Computed values

According to DFT-r2SCAN, Cu3MoAsSe3 (space group Cm) has a total spin moment per formula unit of 0.00 μB.

According to DFT-r2SCAN, K2In2V2O7 (space group P1) (remark: another spin order may be lower) has a net moment per formula unit of 4.00 μB.

At the DFT-PBEsol level, CdMnZnTe3 (space group Imm2) (remark: other calculations of this phase find no net moment) shows a magnetic moment of 5.00 μB per formula unit.

At the DFT-r2SCAN level, LaCoGeN (space group P4/nmm) (remark: the magnetic order is undecided) shows a net moment of 0.5 μB/formula unit.

According to r²SCAN+rVV10, NaCaSb (space group Pnma) has a net magnetic moment of 0.00 μB/formula unit.

At the r²SCAN+rVV10 level, Sr2P2TeS5 (space group P1) shows a magnetic moment of 0.00 μB/formula unit.

According to r²SCAN+rVV10, Cu3(TeO3)2Br2 (space group C2/m) has a total spin moment of 0.00 μB/formula unit.

At the EV93 level, Co4Cu5Ni (space group P2/m) (remark: another spin order may be lower) shows a total spin moment of 7.33 μB per formula unit.

According to r²SCAN+U, Mg14CoVO16 (space group P4/mmm) has a total magnetic moment of 0.00 μB per formula unit.

At the BEEF-vdW level, TaZrCrRu (space group P4mm) (remark: another spin order may be lower) shows a magnetic moment of 0.60 μB per formula unit.

At the DFT-r2SCAN level, HfZrP (space group P6_3mc) shows a total magnetization of 0.27 μB per formula unit.

At the PBEsol+SOC level, CrMg2AuN (space group P4/mmm) (remark: not the ground state) shows a total magnetic moment per formula unit of 2.39 μB.

At the DFT-r2SCAN level, Ce2NpZrN6 (space group P21/c) shows a total magnetic moment of 0.00 μB/formula unit.

At the DFT (LDA) level, TaRuC2 (space group P4/mmm) shows a magnetic moment per formula unit of 0.00 μB.

At the r²SCANh level, BaPoO3 (space group Imma) shows a magnetic moment of 0.00 μB/formula unit.

According to DFT-HSE06, Mn2P2O7 (space group P2_1/c) (remark: not the ground state) has a total magnetic moment of 10.00 μB/formula unit.

According to r²SCAN+rVV10, Na6ScTa3Si6O24 (space group P1) has a net magnetic moment of 0.00 μB/formula unit.

At the DFT-r2SCAN level, LaNi2 (space group P6/mmm) shows a total magnetic moment per formula unit of 0.00 μB.

According to DFT (LDA), SrGa (space group Pm-3m) has a net moment per formula unit of 0.00 μB.

At the DFT-r2SCAN level, C36 ScFe2 (remark: the magnetic order is undecided) shows a magnetic moment of 3.37 μB per formula unit.

According to DFT-r2SCAN, Cs2ReF7 (space group C2/c) has a magnetic moment per formula unit of 2.0 μB.

According to DFT-r2SCAN, AgNiSiO4 (space group P212121) has a magnetic moment of 0.00 μB/formula unit.

At the DFT-HSE06 level, YCdSbTe (space group P3m1) shows a magnetic moment of 0.00 μB per formula unit.

At the DFT-r2SCAN level, Sm3Si6N11 (space group P4bm) (remark: 4f moments left out) shows a magnetic moment of 0.00 μB/formula unit.

According to DFT-r2SCAN, CrMn2SnN (space group P4/mmm) has a net moment of 0.00 μB/formula unit.

According to r²SCAN+rVV10, Ca2SnS4 (space group Cmmm) has a net magnetic moment of 0.00 μB/formula unit.

At the r²SCAN+D4 level, Te3I2 (space group C2/m) shows a net moment of 0.00 μB/formula unit.

At the DFT-r2SCAN level, Cr2SbTe (space group P-6m2) (remark: another spin order may be lower) shows a net magnetic moment of 6.81 μB per formula unit.

According to r²SCAN+rVV10, Cs2Ge2O3 (space group I213) has a net moment per formula unit of 0.00 μB.

At the MS2 level, Sc17Ru9Hg9 (space group Cm) shows a total spin moment of 0.00 μB/formula unit.

According to r²SCAN+D4, P3N3Br10 (space group Cm) has a total spin moment of 0.00 μB/formula unit.

At the DFT-r2SCAN level, Cs2ScInBr6 (space group Fm-3m) shows a magnetic moment of 0.00 μB/formula unit.